MoHfTe2S2 (space group P3m1, trigonal) / DFT-PBEsol / unit cell volume (Z = 1): 144.2 Å³ / volume per atom: 24.04 Å³
ordered Hf0.5Ti0.5Fe2 (space group P-3m1, trigonal) / DFT (r2SCAN) / volume of the conventional unit cell: 167.2 Å³ / number of atoms in the cell: 12 / volume per atom: 13.93 Å³